Simulation summary

Ga₂HgSe₂ (space group R-3m) | HSE06 + spin-orbit coupling | undoped Seebeck coefficient with scattering by density of states (900 K) -342 μV/K
Ba2ZnN2 (space group I4/mmm) | HSE06 + spin-orbit coupling | undoped Seebeck coefficient with scattering by density of states (600 K) -402 μV/K | undoped Seebeck coefficient with scattering by density of states (900 K) -480 μV/K
ordered Mg₀.₂Hg₀.₈Te (space group I-4m2) | r2SCAN + spin-orbit coupling (remark: The undoped crystal's own electrons and holes change the coefficient by 10 μV/K or more up to 10¹⁹ per cm³ at 300 K, up to 10¹⁹ at 600 K and up to 10²⁰ at 900 K, and the second set's often at heavier doping and lower temperature too. Those values, of which some even have their sign reversed, hang on the gap, and on giving electrons and holes the same relaxation time. r2SCAN can close a real gap. HSE06 gives these bands a gap of 0.22 eV) | undoped Seebeck coefficient with scattering by density of states (300 K) -54 μV/K | undoped Seebeck coefficient with scattering by density of states (600 K) -40 μV/K | undoped Seebeck coefficient with scattering by density of states (900 K) -35 μV/K
PdIn6Ga2O8 (space group Fm-3m) | r2SCAN + spin-orbit coupling (remark: The undoped crystal's own electrons and holes change the coefficient by 10 μV/K or more up to 10¹⁸ per cm³ at 900 K, and the second set's often at heavier doping and lower temperature too. Those values hang on the gap, and on giving electrons and holes the same relaxation time. r2SCAN usually makes a gap too narrow. HSE06 gives these bands a gap of 1.86 eV; The holes are so heavy that they may hop rather than move in bands, which the calculation assumes) | undoped Seebeck coefficient with scattering by density of states (900 K) -590 μV/K
BaPtS₂ (space group Cmcm) | r2SCAN + spin-orbit coupling (remark: The undoped crystal's own electrons and holes change the coefficient by 10 μV/K or more up to 10¹⁹ per cm³ at 300 K, up to 10²⁰ at 600 K and up to 10²⁰ at 900 K, and the second set's often at heavier doping and lower temperature too. Those values, of which some even have their sign reversed, hang on the gap, and on giving electrons and holes the same relaxation time. r2SCAN usually makes a gap too narrow. HSE06 gives these bands a gap of 0.92 eV) | undoped Seebeck coefficient with scattering by density of states (300 K) -312 μV/K | undoped Seebeck coefficient with scattering by density of states (600 K) -120 μV/K | undoped Seebeck coefficient with scattering by density of states (900 K) -36 μV/K
K2UO4 (space group I4/mmm) | r2SCAN + spin-orbit coupling | undoped Seebeck coefficient with scattering by density of states (900 K) 854 μV/K
C₃Ca₃Se (space group P-6m2) | r2SCAN + spin-orbit coupling | undoped Seebeck coefficient with scattering by density of states (900 K) 573 μV/K
AgF (space group P6₃/mmc) | HSE06 + spin-orbit coupling | undoped Seebeck coefficient with scattering by density of states (900 K) -769 μV/K
BaGe₂Li (space group Pnma) | HSE06 + spin-orbit coupling | undoped Seebeck coefficient with scattering by density of states (300 K) 15 μV/K | undoped Seebeck coefficient with scattering by density of states (600 K) 20 μV/K | undoped Seebeck coefficient with scattering by density of states (900 K) 20 μV/K
La₂N₂Se (space group C2/c) | r2SCAN + spin-orbit coupling (remark: The undoped crystal's own electrons and holes change the coefficient by 10 μV/K or more up to 10¹⁹ per cm³ at 900 K, and the second set's often at heavier doping and lower temperature too. Those values hang on the gap, and on giving electrons and holes the same relaxation time. r2SCAN usually makes a gap too narrow. HSE06 gives these bands a gap of 1.28 eV) | undoped Seebeck coefficient with scattering by density of states (600 K) -530 μV/K | undoped Seebeck coefficient with scattering by density of states (900 K) -202 μV/K
Pt₂S₃ (space group R-3m) | r2SCAN + spin-orbit coupling (remark: The undoped crystal's own electrons and holes change the coefficient by 10 μV/K or more up to 10²¹ per cm³ at 300 K, up to 10²¹ at 600 K and up to 10²¹ at 900 K, and the second set's often at heavier doping and lower temperature too. Those values hang on the overlap, and on giving electrons and holes the same relaxation time. r2SCAN can close a real gap. HSE06 gives these bands no gap) | undoped Seebeck coefficient with scattering by density of states (600 K) 15 μV/K
ordered Mg₀.₆Hg₀.₄Se (space group I-4m2) | r2SCAN + spin-orbit coupling (remark: The undoped crystal's own electrons and holes change the coefficient by 10 μV/K or more up to 10¹⁸ per cm³ at 900 K, and the second set's often at heavier doping and lower temperature too. Those values hang on the gap, and on giving electrons and holes the same relaxation time. r2SCAN usually makes a gap too narrow. HSE06 gives these bands a gap of 1.35 eV) | undoped Seebeck coefficient with scattering by density of states (600 K) -774 μV/K | undoped Seebeck coefficient with scattering by density of states (900 K) -510 μV/K
marcasite-type RuSb₂ (space group Pnnm) | HSE06 + spin-orbit coupling | undoped Seebeck coefficient with scattering by density of states (300 K) 537 μV/K | undoped Seebeck coefficient with scattering by density of states (600 K) 227 μV/K | undoped Seebeck coefficient with scattering by density of states (900 K) 100 μV/K
CuZn2GaTe4 (space group I-42m) | HSE06 + spin-orbit coupling | undoped Seebeck coefficient with scattering by density of states (900 K) -275 μV/K
Bi3InO7 (space group C2221) | r2SCAN + spin-orbit coupling (remark: The undoped crystal's own electrons and holes change the coefficient by 10 μV/K or more up to 10¹⁹ per cm³ at 300 K, up to 10²⁰ at 600 K and up to 10²¹ at 900 K, and the second set's often at heavier doping and lower temperature too. Those values, of which some even have their sign reversed, hang on the gap, and on giving electrons and holes the same relaxation time. r2SCAN usually makes a gap too narrow. HSE06 gives these bands a gap of 0.39 eV) | undoped Seebeck coefficient with scattering by density of states (300 K) -228 μV/K | undoped Seebeck coefficient with scattering by density of states (600 K) -32 μV/K | undoped Seebeck coefficient with scattering by density of states (900 K) 61 μV/K
1T-Te₂Zr | r2SCAN + spin-orbit coupling (remark: The undoped crystal's own electrons and holes change the coefficient by 10 μV/K or more up to 10²⁰ per cm³ at 300 K, up to 10²¹ at 600 K and up to 10²¹ at 900 K, and the second set's often at heavier doping and lower temperature too. Those values, of which some even have their sign reversed, hang on the overlap, and on giving electrons and holes the same relaxation time. r2SCAN can close a real gap. HSE06 gives these bands no gap) | undoped Seebeck coefficient with scattering by density of states (300 K) 11 μV/K | undoped Seebeck coefficient with scattering by density of states (600 K) 23 μV/K | undoped Seebeck coefficient with scattering by density of states (900 K) 29 μV/K
N₂TeTh₂ (space group I4/mmm) | r2SCAN + spin-orbit coupling | undoped Seebeck coefficient with scattering by density of states (900 K) 936 μV/K
Cu₂Se₃Si (space group Cc) | HSE06 + spin-orbit coupling | undoped Seebeck coefficient with scattering by density of states (900 K) -744 μV/K
Mo₃RbSe₃ (space group P6₃/m) | HSE06 + spin-orbit coupling | undoped Seebeck coefficient with scattering by density of states (300 K) -15 μV/K | undoped Seebeck coefficient with scattering by density of states (600 K) -8 μV/K | undoped Seebeck coefficient with scattering by density of states (900 K) -5 μV/K
CsCl-type AuCs (space group Pm-3m) | r2SCAN + spin-orbit coupling | undoped Seebeck coefficient with scattering by density of states (900 K) 462 μV/K
CaSnSeS (space group Pmm2) | r2SCAN + spin-orbit coupling (remark: The undoped crystal's own electrons and holes change the coefficient by 10 μV/K or more up to 10¹⁸ per cm³ at 300 K, up to 10¹⁹ at 600 K and up to 10¹⁹ at 900 K, and the second set's often at heavier doping and lower temperature too. Those values hang on the gap, and on giving electrons and holes the same relaxation time. r2SCAN usually makes a gap too narrow. HSE06 gives these bands a gap of 0.13 eV) | undoped Seebeck coefficient with scattering by density of states (300 K) 68 μV/K | undoped Seebeck coefficient with scattering by density of states (600 K) 45 μV/K | undoped Seebeck coefficient with scattering by density of states (900 K) 41 μV/K
MgN₂Zr (space group I4₁/amd) | HSE06 + spin-orbit coupling | undoped Seebeck coefficient with scattering by density of states (900 K) -842 μV/K
pyrite-type NiAs2 (space group Pa-3) | HSE06 + spin-orbit coupling | undoped Seebeck coefficient with scattering by density of states (300 K) 17 μV/K | undoped Seebeck coefficient with scattering by density of states (600 K) 23 μV/K | undoped Seebeck coefficient with scattering by density of states (900 K) 27 μV/K
cinnabar-type HgSe | r2SCAN + spin-orbit coupling (remark: The undoped crystal's own electrons and holes change the coefficient by 10 μV/K or more up to 10¹⁸ per cm³ at 900 K, and the second set's often at heavier doping and lower temperature too. Those values hang on the gap, and on giving electrons and holes the same relaxation time. r2SCAN usually makes a gap too narrow. HSE06 gives these bands a gap of 1.40 eV) | undoped Seebeck coefficient with scattering by density of states (600 K) -880 μV/K | undoped Seebeck coefficient with scattering by density of states (900 K) -602 μV/K